{"compound": "RaCuScSe3", "space_group": "Cmcm, no. 63", "method": "HSE", "average volume per atom [A^3/atom]": 25.0}
{"compound": "NaAs", "space_group": "P212121", "method": "r²SCAN", "magnetic moment per atom [Bohr magnetons per atom]": 0.00}